DFT results

When the amorphous-SiO2/mostly crystalline HfO2 interface with an oxide layer of B and Lu in a 50:50 ratio is calculated with r2SCAN with HSE06's opening (remark: a learned potential made the glass), the theoretical slab band-gap energy is 4.881 eV.
When the Ti-Ta-W compound TiTa6W5 in #71 is calculated with r²SCAN, the real permittivity ε′ at 633 nm is -1.2 and the imaginary part of the dielectric constant at a wavelength of 633 nm is 16.
When MgAl2Te4 (magnesium aluminum telluride) in #121 is calculated with r2SCAN and r2SCAN+rVV10, the highest infrared-active longitudinal optical mode frequency is 372 cm⁻¹.
We ran r2SCAN+U on HgIn2NpCl6 (mercury indium neptunium chloride) in #146 and found that its ΔH_f is -1.4 eV atom⁻¹.
When a (10-14) slab of AcScO3 (actinium scandium oxide) in #167 is calculated with r²SCAN, the surface ionisation energy is 5.8 eV.
We ran r2SCAN+rVV10 on Na2UGeTe4 in #10 and found that its minimum germanium–tellurium bond distance d_min is 3.01 angstrom, its minimum uranium–tellurium bond distance d_min is 3.02 angstrom and its minimum sodium–tellurium bond distance d_min is 3.19 angstrom.
When MnCo3H4 (manganese cobalt hydride) in #221 is calculated with r²SCAN, the theoretical band gap is 0.0 eV.
We ran r2SCAN+rVV10 on scheelite-type HfGeO4(001) on a ferroelectric orthorhombic HfO2(100) substrate and found that its ideal work of separation (W_sep) is 3.36 J m-2, its shortest distance across the interface is 2.11 angstrom and its interface dipole Δ is -0.40 eV.
When an interstitial H atom (H_i) in BaBiBS4 in #12 is calculated with HSE, the trap level E_t − E_v (+1/−1) is 1.80 eV and the trap depth E_c − E_t (+1/−1) is 0.99 eV.
We ran r²SCAN on NaBiWO4(SeO4) in #82 and found that its average partial charge on sodium by Bader partitioning is 0.91 e, its average partial charge on bismuth by Bader partitioning is 2.17 e, its average partial charge on tungsten by Bader partitioning is 3.00 e, its average partial charge on selenium by Bader partitioning is 2.98 e and its average partial charge on oxygen by Bader partitioning is -1.13 e.
When MgLu2SiO6 in #148 is calculated with r2SCAN+D3(BJ) (remark: doubtful), the reciprocal of the direction-averaged inverse hole effective mass is 2.282 m_e.
When NiThO in Cmcm is calculated with GGA-PBEsol, the volume is 17 Å^3/atom.